When TiMoAgCu$_2$ (I4mm) is calculated with r2SCAN, the volume of the unit cell is 144.3 Å³ and the number of formula units Z is 2.
We ran GFN1-xTB (tight binding) on WMoSe$_4$ (Pmma) and found that its volume of the unit cell (12 atoms) is 232.0 Å³.
When Co$_5$Cu$_2$Al$_7$ (Cmmm) is calculated with PBEsol, the volume of the unit cell (28 atoms) is 326.8 Å³.
When Y$_4$Ga$_2$Al (R-3m) is calculated with LDA, the volume of the unit cell (hexagonal axes) is 495.2 Å³, the number of atoms in the cell is 21 and the volume per atom is 23.58 Å³.
We ran HSE06 on PtCd15 (P-6m2) and found that its volume of the unit cell is 333.8 Å³ and its number of atoms in the cell is 16.
We ran rigid-ion Morse (force field) on cotunnite-type ZrO2 (Pnma) and found that its volume of the unit cell is 124.7 Å³ and its number of formula units Z is 4.
We ran r2SCAN+rVV10 on Mg$_4$TeSe$_3$ (R3m) and found that its volume of the unit cell (hexagonal axes, 24 atoms) is 666.2 Å³.
When TaNi$_6$Al (Fm-3m) is calculated with r2SCAN, the volume of the unit cell (32 atoms) is 367.4 Å³.
When Mg3Hg (Pm-3m) is calculated with PET-OMat-S (machine-learned potential), the volume of the unit cell is 85.54 Å³, the number of formula units Z is 1 and the volume per atom is 21.39 Å³.
When Pb$_2$Bi$_2$S$_7$ (Imma) is calculated with MACE-MPA-0 (machine-learned potential), the volume of the unit cell is 1188 Å³ and the number of formula units Z is 4.
We ran r2SCAN on CsBe2I5 (C2) and found that its volume of the unit cell is 622.9 Å³ and its number of atoms in the cell is 16.
We ran r2SCAN on TiNb$_2$Mn$_4$Al (P4/mmm) and found that its volume of the unit cell is 121.0 Å³, its number of formula units Z is 1 and its volume per atom is 15.12 Å³.
We ran r2SCAN+rVV10 on Rb$_9$In$_4$As$_7$ (P-1) and found that its volume of the unit cell (80 atoms) is 2764 Å³ and its volume per atom is 34.55 Å³.
When HfAu$_2$Zn (Fm-3m) is calculated with r2SCAN+rVV10, the volume of the unit cell (16 atoms) is 275.8 Å³.
When K2VO3 (Cmcm) is calculated with r2SCAN+U, the volume of the unit cell is 369.6 Å³ and the number of atoms in the cell is 24.
We ran MACE-MPA-0 (machine-learned potential) on Cu$_2$GaTlS$_4$ (I-42m) and found that its volume of the unit cell (16 atoms) is 335.2 Å³.
We ran r2SCAN on NdNiIn (P-62m) and found that its volume of the unit cell is 192.4 Å³ and its number of atoms in the cell is 9.
We ran PBEsol on MnP-type PdGe (Pnma) and found that its volume of the unit cell is 126.5 Å³, its number of formula units Z is 4 and its volume per atom is 15.82 Å³.
When ZnBeO$_2$ (Pna2$_1$) is calculated with HSE06, the volume of the unit cell (Z = 4) is 144.3 Å³.
When NbSn (Cmcm) is calculated with r2SCAN, the volume of the unit cell (8 atoms) is 162.5 Å³ and the volume per atom is 20.31 Å³.
When Ti$_2$Si$_2$WC$_5$ (P3m1) is calculated with r2SCAN, the volume of the unit cell (10 atoms) is 119.9 Å³.
When sodium peroxide (P-62m) is calculated with r2SCAN+rVV10, the volume of the unit cell is 143.5 Å³, the number of formula units Z is 3 and the volume per atom is 11.96 Å³.
We ran r2SCAN0 on Na$_2$Hf$_3$O$_6$(O$_2$) (P2$_1$/m) and found that its volume of the unit cell (Z = 2) is 409.5 Å³ and its volume per atom is 15.75 Å³.
When PtRh$_2$Ga (Cmmm) is calculated with r2SCAN, the volume of the unit cell is 113.2 Å³, the number of atoms in the cell is 8 and the volume per atom is 14.15 Å³.
When α-cristobalite silicon dioxide (P4$_3$2$_1$2) is calculated with MACE-MPA-0 (machine-learned potential), the volume of the unit cell (12 atoms) is 186.1 Å³ and the volume per atom is 15.51 Å³.
We ran GFN1-xTB (tight binding) on Ti$_3$SiS$_8$ (C2/m) and found that its volume of the unit cell is 403.8 Å³ and its number of atoms in the cell is 24.
We ran OFR2 on TaCu$_3$ (Pm-3m) and found that its volume of the unit cell (Z = 1) is 53.33 Å³.
We ran r2SCAN on Li$_2$Pt (P6/mmm) and found that its volume of the unit cell (3 atoms) is 40.33 Å³.
We ran revTPSS on PbHg$_2$Zn$_2$S$_5$ (Imm2) and found that its volume of the unit cell (Z = 2) is 487.8 Å³.
We ran PBEsol on wurtzite cadmium selenide and found that its volume of the unit cell is 113.0 Å³ and its number of atoms in the cell is 4.
When orthorhombic palladium diselenide (Pbca) is calculated with revTPSS, the volume of the unit cell (12 atoms) is 260.4 Å³.
We ran r2SCAN+rVV10 on Al$_2$SbAs (Pmc2$_1$) and found that its volume of the unit cell (8 atoms) is 206.3 Å³.